Computed values

* Cr₂O₃F (Imma): r2SCAN+U average Bader volume of Cr 7.3 Å^3, average Bader volume of O 11.6 Å^3, average Bader volume of F 10.9 Å^3
* PbYF7 (P21): r2SCAN meta-GGA average Bader volume of Pb 12.9 Å^3, average Bader volume of Y 11.8 Å^3, average Bader volume of F 15.6 Å^3
* Sr₃Be₂O₅ (P2₁/c): r2SCAN meta-GGA average Bader volume of Sr 16.8 Å^3, average Bader volume of Be 1.6 Å^3, average Bader volume of O 17.1 Å^3
* La₃Nb₂P₂N₄ (I4/mmm): r2SCAN meta-GGA average Bader volume of La 19.3 Å^3, average Bader volume of Nb 12.6 Å^3, average Bader volume of P 26.9 Å^3, average Bader volume of N 13.6 Å^3
* Rb₃PtP₂ (C2/c): r2SCAN+rVV10 average Bader volume of Rb 29.6 Å^3, average Bader volume of Pt 37.6 Å^3, average Bader volume of P 30.1 Å^3
* KNaYF₅ (C2/c): r2SCAN meta-GGA average Bader volume of K 21.8 Å^3, average Bader volume of Na 9.0 Å^3, average Bader volume of Y 12.4 Å^3, average Bader volume of F 19.6 Å^3
* SrGaAsO (P6₃mc): r2SCAN meta-GGA average Bader volume of Sr 18.5 Å^3, average Bader volume of Ga 14.8 Å^3, average Bader volume of As 32.1 Å^3, average Bader volume of O 17.5 Å^3
* FeSi-type RuGe: r2SCAN meta-GGA average Bader volume of Ru 15.5 Å^3, average Bader volume of Ge 13.1 Å^3
* Ag₂AuGa₈ (C2/m): r2SCAN meta-GGA average Bader volume of Ag 20.0 Å^3, average Bader volume of Au 23.6 Å^3, average Bader volume of Ga 17.6 Å^3
* TaVS (P21/c): r2SCAN meta-GGA average Bader volume of Ta 16.8 Å^3, average Bader volume of V 10.6 Å^3, average Bader volume of S 16.4 Å^3
* RhIrTaO6 (P42nm): r2SCAN meta-GGA average Bader volume of Rh 11.6 Å^3, average Bader volume of Ir 12.2 Å^3, average Bader volume of Ta 9.1 Å^3, average Bader volume of O 11.1 Å^3
* Sc₅CoCu₂ (Pbam): r2SCAN meta-GGA average Bader volume of Sc 12.9 Å^3, average Bader volume of Co 29.1 Å^3, average Bader volume of Cu 26.9 Å^3